DFT results

crystal  symmetry  system  theory  remark  result
Cs3Rh2F9  P63/mmc  -  r2SCAN  -  electric field gradient V_zz at Rh 0.178 ×10²¹ V/m²; EFG asymmetry parameter η at the Rh site 0.00
TlAg(CO3)2  R-3  -  r2SCAN  -  elastic modulus c11 131 GPa; elastic modulus c12 75.7 GPa; elastic modulus c13 61.8 GPa; elastic modulus c33 71.9 GPa; elastic modulus c44 17.9 GPa; elastic modulus c14 6.1 GPa
BaPdSnSi2  I4mm  +4.5% shear strain between [001] and [110]  PBEsol  without LO-TO splitting  highest phonon wavenumber at q = 0 (without LO–TO splitting) 282 cm⁻¹
Ni2Pd2Au  I4/mmm  double counting: fixed, kelvin: 600  PBEsol+DMFT at 600 K with a fixed double counting, paramagnetic  -  energy gap from paramagnetic DMFT 0.0 eV; largest long-lived local moment along one axis in paramagnetic DMFT 0.64 μ_B; largest equal-time local moment ⟨m_z²⟩^(1/2) from dynamical mean-field theory (DMFT) 1.05 μ_B
Tb2HfAl9  P4/mmm  (113) surface  r2SCAN  -  vacuum work function 4.14 eV
ScPaTi2O8  I-4  -  r2SCAN  -  mean Bader charge on scandium atoms 2.17 e; mean Bader charge on protactinium atoms 3.06 e; mean Bader charge on titanium atoms 2.30 e; mean Bader charge on oxygen atoms -1.23 e
Ti2W2Mn  I4/mmm  -  r2SCAN  metallic, and in good metals electrons carry most of the heat  ratio of bulk to shear moduli (K/G) 2.04; longitudinal wave velocity 4.78 km s⁻¹; transverse wave speed c_T 2.60 km s⁻¹; Debye velocity 2.90 km s⁻¹; T_Debye 346 K; minimum lattice contribution to the thermal conductivity 0.89 W m-1 K-1
RbKMn2Br6  C2/c  -  r²SCAN+U+rVV10  -  Néel temperature 7.9 K; mean-field transition temperature T_MF 42 K; Weiss temperature θ_W -44 K; bandwidth of spin-wave excitations 4.3 meV; highest magnon speed 2.6 km s⁻¹; minimum spin-wave velocity 0.29 km s⁻¹
ErFe2Si2  I4/mmm  -  r2SCAN  -  shear modulus G 71.9 GPa; modulus of elasticity 183 GPa; negative ratio of transverse to axial strain 0.27; theoretical density 7.28 g/cm3; bulk modulus B 134 GPa; universal anisotropy index A^U 0.62
InSeF  C2/m  mobile holes (h⁺)  r²SCAN + SOC  -  S at carrier concentration 1e+18 cm⁻³ and T = 900 K 701 μV K⁻¹; S at carrier concentration 1e+19 cm⁻³ and T = 900 K 503 μV K⁻¹; S at carrier concentration 1e+20 cm⁻³ and T = 900 K 306 μV K⁻¹; S at carrier concentration 1e+21 cm⁻³ and T = 900 K 114 μV K⁻¹
cubic KCl (100)/orthorhombic Cu2ZnSiS4 (010) interface  -  -  r²SCAN+rVV10  -  ideal work of separation (W_sep) 0.263 J/m^2; closest atomic contact across the interface 2.40 Å; interface dipole -0.881 eV
RbNbO3 (rubidium niobate)  P4mm  Tb on the Rb site, at the chemical potential limit most favorable to the defect  r²SCAN with HSE06 band edges  further charges may be stable  energy of formation for net charge +2 with the electron chemical potential at the VBM -5.30 eV; energy of formation for net charge +1 with the electron chemical potential at the VBM -2.29 eV; energy of formation for net charge 0 with the electron chemical potential at the VBM 0.76 eV
Cd3InAsSe2S  Pmm2  -  r2SCAN  -  r2SCAN high-frequency relative permittivity 7.54
Yb2Ni21B6  Fm-3m  -  r2SCAN  -  E_f -0.28 eV per atom
ScPd2Pt5  I4/mmm  -  r2SCAN  -  electric field gradient V_zz at Sc -0.60 ×10²¹ V/m²; EFG asymmetry parameter η at the Sc site 0.00; abs(C_Q) for Sc 3.20 MHz; highest Sc NQR frequency 0.686 MHz; electric field gradient V_zz at Pd 0.79 ×10²¹ V/m²; EFG asymmetry parameter η at the Pd site 0.00
Cs2AgVS4  Fddd  -  r²SCAN+rVV10  -  electron effective mass m* 5.10 m_e
CdI2  -  sheet  LDA  -  electron affinity (EA) 4.01 eV
Zn2Mo3O8  P63mc  -  r²SCAN+U  -  E_f -1.85 eV per atom
TaPd3Au4  C2/m  -  r2SCAN  -  plasma energy 3.77 eV; root-mean-square Fermi velocity 4.38 ×10⁵ m/s; interconnect figure of merit ρλ 16.4 ×10⁻¹⁶ Ω m²; lowest plasma frequency ω_p 3.13 eV; highest plasma frequency ω_p in any direction 4.18 eV; product of resistivity and electron mean free path along the most favourable axis 13.5 ×10⁻¹⁶ Ω m²
Na3SbO4 (trisodium antimonate)  P-43n  -  r2SCAN  -  theoretical density 3.560 g/cm3; mean distance to the closest neighbouring atom 2.056 Å; a-axis lattice constant 6.194 Å; average nearest-neighbor distance at the 4-coordinate Na site 2.328 Å
MgAg4As2  R-3m  -  r2SCAN  metallic, and in good metals electrons carry most of the heat  ratio of bulk to shear moduli (K/G) 12.8; longitudinal wave velocity 3.30 km s⁻¹; transverse wave speed c_T 0.88 km s⁻¹; Debye velocity 1.00 km s⁻¹; T_Debye 113 K; minimum lattice contribution to the thermal conductivity 0.40 W m-1 K-1
VPb2Br6  C2/m  in the VPb2I6 lattice  r²SCAN+rVV10  -  largest atomic spin magnetic moment 2.715 μ_B
Ti3AlB4  Pmmm  -  r2SCAN  -  mean interband ε″ (800–2500 nm) 33
Ni2TiGe  P63/mmc  -  r2SCAN  -  elastic modulus c11 329 GPa; elastic modulus c12 149 GPa; elastic modulus c13 104 GPa; elastic modulus c33 311 GPa; elastic modulus c44 74.0 GPa
ZrS3 (zirconium trisulphide)  P21/m  -  r2SCAN  -  binding energy per atom relative to free atoms 5.06 eV per atom
TmBi2O4Br  P4/mmm  -  r2SCAN  -  bulk modulus 77 GPa
Rb2Ge2SbBi  Cm  -  PET-OMat-S+D3(BJ) (machine-learned potential)  -  cell volume per atom 34.6 Å³ per atom
SrCaTe4  P4/nbm  -  r²SCAN+rVV10  -  phonon cut-off frequency ν_max 212 cm⁻¹; highest zone-center longitudinal optical phonon frequency 212 cm⁻¹; arithmetic mean of the phonon frequencies 104 cm⁻¹; first-moment Debye temperature 200 K; width of the widest forbidden frequency range between phonon bands 0 cm⁻¹; E_ZPE 19.4 meV/atom
tetragonal BaSrTi2O6 (110) [perovskite (100)]/tetragonal PbTiO3 (100) interface  -  -  r²SCAN+rVV10  -  ideal work of separation (W_sep) 2.75 J/m^2; closest atomic contact across the interface 1.95 Å; interface dipole -2.80 eV
cubic BN (110)/hexagonal MoTe2 (0001) heterojunction  -  -  r²SCAN+rVV10 with HSE06 band edges  -  valence band offset E_v(BN) − E_v(MoTe2) -2.78 eV; conduction band offset E_c(BN) − E_c(MoTe2) 1.80 eV
rock-salt yttrium monosulphide  -  -  r²SCAN+D3  -  E_f -2.32 eV per atom
Ag11AlTcO4(PO4)3  P1  -  r2SCAN  -  theoretical density 6.19 g/cm3; decomposition energy (negative if stable) 167 meV/atom; energy of cohesion 4.25 eV per atom